Computed values

tetragonal TaIr3Ga2 [P4/mmm] by r²SCAN -> bulk modulus B0 269 GPa
DyPtSb [F-43m] by r²SCAN -> bulk modulus B0 110 GPa